## Ti3GeN (No. 63)
HSE06 results
formation energy: -1.2 eV/atom

## Ga5AlP4As2 (No. 156), -1% strain applied along the [11-20] axis
PET-OMat-S (machine-learned potential) results
lowest optical phonon at the zone centre (negative if imaginary): 39.30 cm⁻¹